Calculated properties

* Ni3Cd4Sn3 in Im-3m: DFT-PBE cell volume (40 atoms) 786.4 Å³
* TaTiO4 in Cmmm: DFT-PBEsol cell volume 133.3 Å³, number of atoms in the cell 12
* 1T-Ta2CS2 in P-3m1: r²SCAN+rVV10 cell volume (Z = 1) 80.10 Å³, volume per atom 16.02 Å³
* LaAgO2 in R-3m: SevenNet-l3i5 (machine-learned potential) cell volume (hexagonal axes, Z = 3) 237.7 Å³, volume per atom 19.81 Å³
* Au2AgCuIn2 in P-4m2: DFT-PBEsol cell volume (Z = 1) 122.9 Å³
* Ni4AuCuSn2 in R-3m: DFT (LDA) cell volume (hexagonal axes) 316.2 Å³, number of atoms in the cell 24
* Cu2ScGaO4 in P-3m1: DFT-PBE cell volume (8 atoms) 97.64 Å³, volume per atom 12.20 Å³
* Pb4SnS4Se in R-3m: PBE0 cell volume (hexagonal axes) 803.6 Å³, number of atoms in the cell 30